Calculated properties

We ran r2SCAN meta-GGA on Ca3Mg2Al in P4/mmm, #123 and found that its volume of the unit cell is 175.3 Å³, its number of atoms in the cell is 6 and its volume per atom is 29.21 Å³. We ran PET-OMAD-S (machine-learned potential) on ordered Ba0.5Ca0.5AuAs0.5P0.5 in C2/m, #12 and found that its unit cell volume is 558.4 Å³, its number of atoms in the cell is 24 and its volume per atom is 23.27 Å³. When SrAsFeMnO6 in R3 is calculated with GGA-PBE (remark: not the ground state), the unit-cell volume (hexagonal axes) is 369.1 Å³ and the number of formula units Z is 3. We ran r2SCAN+D3(BJ) on tetradymite-type Bi2SeTe2 in R-3m, #166 and found that its unit-cell volume (hexagonal axes) is 494.0 Å³ and its number of atoms in the cell is 15. We ran BLYP on TiMoSi4 in P2/c, #13 and found that its unit cell volume (12 atoms) is 178.0 Å³. We ran r2SCANh on chalcopyrite magnesium silicon diphosphide in I-42d, #122 and found that its volume of the unit cell is 332.2 Å³, its number of formula units Z is 4 and its volume per atom is 20.76 Å³. When LuNi in Cmcm, #63 is calculated with r2SCAN meta-GGA, the unit cell volume (8 atoms) is 148.2 Å³. We ran optB88-vdW on elemental potassium in Im-3m, #229 and found that its cell volume is 137.5 Å³ and its number of atoms in the cell is 2. When GaN in P63/mmc is calculated with SevenNet-l3i5 (machine-learned potential), the unit-cell volume (4 atoms) is 45.33 Å³. When TaAg2Cu3 in P4mm is calculated with EAM (force field) (remark: doubtful: it relaxed to a cell whose proportions differ from the given one's by over 8%), the volume of the conventional unit cell is 88.66 Å³ and the number of atoms in the cell is 6. When ordered SnTe0.8S0.2 in R3m, #160 is calculated with r2SCAN+rVV10, the unit cell volume (hexagonal axes) is 903.0 Å³ and the number of atoms in the cell is 30. When Al2NP in Pmc21, #26 is calculated with WC, the unit cell volume (8 atoms) is 119.4 Å³. When Ti5IrGa2 in I4/mmm, #139 is calculated with GGA-PBEsol, the volume of the unit cell is 242.1 Å³ and the number of atoms in the cell is 16. We ran r2SCAN+rVV10 on TiMo2TaTe8 in Pmm2 and found that its volume of the conventional unit cell (12 atoms) is 317.3 Å³. We ran r2SCAN+rVV10 on Bi2S2Te in R-3m, #166 and found that its unit-cell volume (hexagonal axes) is 432.7 Å³ and its number of atoms in the cell is 15. We ran r2SCAN+rVV10 on divanadium pentoxide in C2, #5 and found that its cell volume V (Z = 10) is 802.9 Å³ and its volume per atom is 11.47 Å³.